With r2SCAN+U, we obtain for BaPr2NiO5 in Immm (remark: 4f moments left out) a net moment per formula unit of 0.00 μB.
Calculations on AuMn₂S₄Sn in I4̄2m with v2-sregTM yield a magnetic moment per formula unit of 0.01 μB.
Calculations on niobium dioxide fluoride in P6̄m2 with r2SCAN meta-GGA yield a magnetic moment of 0.00 μB per formula unit.
Calculations on CaO₃Rh in R3̄ with r2SCAN meta-GGA (remark: the magnetic order is undecided) yield a total spin moment of 1.0 μB/formula unit.
With DFT-LDA, we obtain for CoNi₄W₃ in P4/mmm (remark: another spin order may be lower) a total spin moment per formula unit of 2.23 μB.
With r2SCAN+rVV10, we obtain for NbSe₄Sn in P6₃/mmc (remark: the magnetic order is undecided) a total magnetic moment of 0.61 μB per formula unit.
Calculations on CoNiPdPt in P4mm with SCAN (remark: another spin order may be lower) yield a total magnetic moment per formula unit of 3.75 μB.
With r2SCAN+U, we obtain for Na₇O₂₄Si₄U₅ in P1̄ a magnetic moment of 1.00 μB per formula unit.
Calculations on LaRh3Be2 in P6/mmm with r2SCAN meta-GGA yield a total magnetic moment of 0.00 μB/formula unit.
Calculations on K3InBr4 in I4/mmm with r2SCAN+rVV10 yield a net moment per formula unit of 0.00 μB.
With r2SCAN+rVV10, we obtain for NaLi4InO4 in P2/c a total spin moment of 0.00 μB per formula unit.
With DFT (PBEsol), we obtain for Fe₆GaIn₂Ti₃ in Immm (remark: another spin order may be lower) a net moment per formula unit of 2.69 μB.
With WC, we obtain for Heusler Co₂FeSi a net magnetic moment of 5.49 μB per formula unit.
With HSE06 hybrid DFT, we obtain for K₂Mo₂O₈Sn in R3m a total spin moment per formula unit of 0.00 μB.
With r2SCAN meta-GGA, we obtain for SrY2ZnO5 in Imm2 a total magnetic moment per formula unit of 0.00 μB.
Calculations on B₄MoY in Pbam with r2SCAN meta-GGA yield a total spin moment of 0.00 μB per formula unit.
Calculations on InLiO₄Si olivine with r2SCAN meta-GGA yield a total magnetic moment of 0.00 μB per formula unit.
With DFT (PBE), we obtain for BiSe₃Ta in Pma2 a total spin moment per formula unit of 0.00 μB.
With r2SCAN meta-GGA, we obtain for BaIr₂Sn₂Sr in P4/nmm a net moment of 0.00 μB/formula unit.
With r2SCAN meta-GGA, we obtain for CSi₂TbW₂ in P4/mmm (remark: 4f moments left out) a magnetic moment of 0.00 μB per formula unit.
With DFT (PBE), we obtain for CoPt in C2/m a total magnetization of 2.27 μB per formula unit.
With HSE06 hybrid DFT, we obtain for Ba₃Nb₄O₁₈Pb₃Ti in R3m a total magnetic moment per formula unit of 0.00 μB.
Calculations on LiRuIn2 in Fm-3m with DFT (PBEsol) yield a total spin moment of 0.00 μB per formula unit.
Calculations on SiB6 in R-3m with r2SCAN meta-GGA yield a net magnetic moment per f.u. of 0.55 μB.